First-principles data

* MnPt3Zn (C2/c): r2SCAN unit cell volume 294.4 Å³, number of formula units Z 4
* Lu (P63/mmc): LDA unit cell volume (2 atoms) 52.14 Å³
* WMoS3Se (P3m1): optB88-vdW unit cell volume 114.1 Å³, number of formula units Z 1
* β-iron monoboride (Pnma): SevenNet-0 (machine-learned potential) unit cell volume 63.82 Å³, number of formula units Z 4, volume per atom 7.977 Å³
* CsRhSnO4 (Pmmn): r2SCAN+rVV10 unit cell volume (28 atoms) 467.9 Å³, volume per atom 16.71 Å³
* fcc copper: EAM (force field) unit cell volume (4 atoms) 47.19 Å³, volume per atom 11.80 Å³
* Na5Hf2F13 (C2/m): r2SCAN unit cell volume (40 atoms) 524.4 Å³
* RaCoO6At (P312): r2SCAN+rVV10 unit cell volume (9 atoms) 139.5 Å³, volume per atom 15.50 Å³